DFT results

r2SCAN gives LaLuO3 (space group R-3c, No. 167) a conventional cell volume (hexagonal axes, Z = 6) of 442.2 Å³.
PBEsol gives HfAuIn (space group F-43m, No. 216) a conventional cell volume of 259.8 Å³ and a number of atoms in the cell of 12.
PBE predicts that C2Si3 (space group R3m, No. 160) has a conventional cell volume (hexagonal axes, Z = 6) of 354.6 Å³.
PBEsol predicts that La2AuNi2 (space group Immm) has a conventional cell volume (Z = 2) of 200.4 Å³.
r2SCAN+rVV10 predicts that TlEuPS4 (space group Pnma) has a conventional cell volume (28 atoms) of 685.4 Å³.
PBEsol gives ordered Hf2.5Ti0.5CN2 (space group C2/m, No. 12) a conventional cell volume of 271.2 Å³ and a number of atoms in the cell of 24.
r2SCAN predicts that Gd2NiIr3Si4 (space group P-4m2, No. 115) has a conventional cell volume of 162.5 Å³ and a number of formula units Z of 1.
GAM predicts that CaZnIn2N2 (space group Imma, No. 74) has a conventional cell volume of 430.2 Å³ and a number of atoms in the cell of 24.